With HSE06, we obtain for NdAl3Br12 [P3121] (remark: 4f levels left out) a calculated smallest direct band-gap energy E_g,dir of 4.64 eV.